Formula, Space group, Theory, Result
monoclinic ZnTiSiO₅, No. 9, r2SCAN, effective electron mass at 6° to the a direction 2.2 m₀; effective electron mass in the b direction 2.8 m₀; electron effective mass at 6° from the normal to the ab plane 3.2 m₀
orthorhombic C₆H₄CuN₄O₂, No. 19, r2SCAN+rVV10, me* along c 33 m₀
SrSb2O6, P63/mcm, r2SCAN, electron effective mass in the ab plane 0.40 m₀; me* along c 0.56 m₀
triclinic Na₂LiTiCl₆, No. 1, r2SCAN+U, electron eff. mass (12° off the (100) normal) 9.0 m₀; me* at 24° from [111̄] 21 m₀; me* at 8° from c 33 m₀
ulexite (NaCaB₅O₆(OH)₆·5H₂O), -, r2SCAN+rVV10, effective electron mass at 6° to the a direction 0.57 m₀; effective mass of electrons (8° from the normal to the a–c plane) 0.62 m₀; me* at 6° from c 0.69 m₀
orthorhombic NaCuHg₂F₈, No. 65, r2SCAN, effective electron mass in the b direction 2.5 m₀; electron effective mass along a 3.0 m₀
NaPb2CeS4, P2/m, r2SCAN+rVV10, effective electron mass in the b direction 1.9 m₀; effective electron mass at 2° to the a direction 7.8 m₀
rhombohedral K₄CePr₃S₈, No. 166, r2SCAN+rVV10, electron effective mass in the ab plane 0.62 m₀; me* along c 0.76 m₀
orthorhombic Ca₂PbO₄, No. 55, r2SCAN, me* along c 0.36 m₀; electron effective mass along a 0.44 m₀; effective electron mass in the b direction 0.46 m₀
monoclinic K₆HBr₃Cl₂, No. 12, r2SCAN+rVV10, electron effective mass at 17° from the normal to the ab plane 1.1 m₀; effective electron mass at 17° to the a direction 1.2 m₀; effective electron mass in the b direction 1.5 m₀
tetragonal Cd₄BeTe₅, No. 82, r2SCAN+rVV10, electron effective mass in the ab plane 0.13 m₀; me* along c 0.13 m₀
monoclinic C₁₈H₁₄ClNO₂, No. 4, r2SCAN+rVV10, effective electron mass in the b direction 26 m₀
trigonal Bi₂Sn₂Te₅, No. 164, r2SCAN+rVV10, electron effective mass in the ab plane 0.16 m₀; me* along c 0.65 m₀
monoclinic Sr₃CaNp₂N₆, No. 12, r2SCAN, electron effective mass at 4° from the normal to the ab plane 0.57 m₀; effective electron mass in the b direction 0.69 m₀; effective electron mass at 4° to the a direction 1.6 m₀
Mg(IO3)2·4H2O, P21/c, r2SCAN+rVV10, me* at 3° from c 1.1 m₀; effective electron mass in the b direction 6.1 m₀; electron eff. mass (3° off the (100) normal) 6.3 m₀
BiZn2VO6, P-1, r2SCAN, me* at 11° from b 2.1 m₀; electron eff. mass (5° off the (100) normal) 7.0 m₀; electron effective mass at 11° from the normal to the ab plane 12 m₀
monoclinic Na₂Tl₃Br₅, No. 12, r2SCAN+rVV10, effective electron mass in the b direction 0.41 m₀; electron effective mass along a 0.44 m₀; me* (⊥ ab) 0.56 m₀
monoclinic InAlSe₃, No. 12, r2SCAN+rVV10, me* at 10° from c 0.26 m₀; effective electron mass in the b direction 0.28 m₀; electron eff. mass (10° off the (100) normal) 0.42 m₀
monoclinic BaIn₂ThTe₄, No. 10, r2SCAN+rVV10, effective electron mass in the b direction 0.36 m₀; me* at 17° from [101] 1.4 m₀; me* at 15° from [101̄] 3.5 m₀
trigonal RbScSnI₆, No. 149, r2SCAN+rVV10, electron effective mass in the ab plane 20 m₀; me* along c 15 m₀
tetragonal BaAu₂F₈, No. 82, r2SCAN, electron effective mass in the ab plane 11 m₀; me* along c 30 m₀
orthorhombic BaY₂TiN₄, No. 63, r2SCAN, me* along c 0.40 m₀; effective electron mass in the b direction 0.41 m₀; electron effective mass along a 0.50 m₀
Ba3Al2N4, Pnna, r2SCAN, effective electron mass in the b direction 0.39 m₀; me* along c 0.78 m₀; electron effective mass along a 0.91 m₀
triclinic KAg₂MnBr₆, No. 1, r2SCAN+U+rVV10, me* at 4° from [110] 1.6 m₀; me* at 22° from [11̄0] 20 m₀; me* at 19° from c 39 m₀